First-principles data

Formula, Space group, Theory, Result
GaVO4, Cmcm, vdW-DF3-opt1, volume of the unit cell 275.4 Å³; number of atoms in the cell 24
TaHfCN, P4/mmm, r²SCAN, volume of the unit cell (4 atoms) 45.45 Å³; volume per atom 11.36 Å³
AgCoF5, C2/c, r²SCAN, volume of the unit cell 383.6 Å³; number of atoms in the cell 28; volume per atom 13.70 Å³
Br6CdPbRb2, P4/mmm, AM05, volume of the unit cell 382.2 Å³; number of atoms in the cell 10